Calculated properties

When zinc-blende CdS (space group F-43m) is calculated with DFT-PBEsol, the volume of the unit cell (8 atoms) is 198.4 Å³ and the volume per atom is 24.80 Å³.
We ran DFT (LDA) on monoclinic GeSb2Te4 (space group C2/m) and found that its cell volume (Z = 2) is 429.2 Å³.
We ran DFT-PBEsol on trigonal ZnS (zinc sulfide) (space group P3m1) and found that its volume of the unit cell is 922.2 Å³ and its number of formula units Z is 24.
We ran DFT-r2SCAN on Ba4RhSn (space group C2/c) and found that its cell volume V (24 atoms) is 967.9 Å³.
We ran DFT-r2SCAN on cubic BaMg3Cu intermetallic (space group Pm-3m) and found that its unit cell volume is 134.8 Å³ and its number of atoms in the cell is 5.
When orthorhombic TiRh2 intermetallic (space group Cmmm) is calculated with DFT-PBEsol, the volume of the conventional unit cell (12 atoms) is 167.9 Å³.
We ran OFR2 on tetragonal Ba2CuH6 (barium copper hydride) (space group I4/mmm) and found that its unit cell volume is 231.1 Å³ and its number of atoms in the cell is 18.
We ran DFT-r2SCAN on MnSb2 (space group Pa-3) and found that its unit-cell volume is 291.5 Å³ and its number of formula units Z is 4.
When orthorhombic TiTaS4 (titanium tantalum sulfide) (space group Cmmm) is calculated with DFT-PBEsol, the unit cell volume (12 atoms) is 232.4 Å³.
When CeRu3B2 (space group P6/mmm) is calculated with DFT-r2SCAN, the volume of the unit cell (Z = 1) is 78.84 Å³.
We ran DFT-r2SCAN on fluorite-type Al2Cu and found that its unit cell volume is 188.6 Å³ and its number of formula units Z is 4.
We ran DFT (LDA) on rhombohedral AlAsGaSb (space group R3m) and found that its volume of the conventional unit cell (hexagonal axes) is 303.0 Å³ and its number of formula units Z is 3.
When monoclinic SrK2O2 (strontium potassium oxide) (space group C2/m) is calculated with vdW-DF-C09 (remark: doubtful: it relaxed to a cell whose proportions differ from the given one's by over 8%), the cell volume (Z = 2) is 205.4 Å³.
We ran DFT-r2SCAN on RbBa2P5O15 (space group Pc) and found that its cell volume (Z = 2) is 697.4 Å³.
We ran DFT-r2SCAN on face-centered cubic W and found that its unit cell volume (4 atoms) is 65.01 Å³.
We ran DFT-r2SCAN on hexagonal K3Sc2H9 (potassium scandium hydride) (space group P63/m) and found that its cell volume V (28 atoms) is 649.3 Å³.
When monoclinic CdCu3O4 (cadmium copper oxide) (space group Pm) is calculated with PET-OMat-S (machine-learned potential), the volume of the conventional unit cell is 100.2 Å³ and the number of formula units Z is 1.
We ran DFT-r2SCAN on trigonal Pb6SSe4Te (space group P3m1) and found that its unit cell volume is 358.0 Å³ and its number of atoms in the cell is 12.
When cubic ordered Ta0.75Nb0.25C (space group Pm-3m) is calculated with DFT-r2SCAN, the cell volume V is 89.11 Å³, the number of atoms in the cell is 8 and the volume per atom is 11.14 Å³.
We ran AM05 on tetragonal SrPdAl3 intermetallic (space group I4mm) and found that its unit cell volume is 205.3 Å³ and its number of atoms in the cell is 10.
We ran HSEsol on AlVTe2O8 (space group P21/c) and found that its volume of the unit cell is 608.6 Å³ and its number of formula units Z is 4.
We ran r2SCAN0 on monoclinic Sr(IO3)2·H2O (space group P21/c) and found that its cell volume V (Z = 4) is 679.2 Å³ and its volume per atom is 14.15 Å³.
When CdZnMn2Te4 (space group P-42m) is calculated with r2SCAN+rVV10, the unit cell volume is 248.0 Å³, the number of formula units Z is 1 and the volume per atom is 31.00 Å³.
When hexagonal UO3 (uranium oxide) (space group P6/mmm) is calculated with SCAN+rVV10, the cell volume V is 53.26 Å³ and the number of atoms in the cell is 4.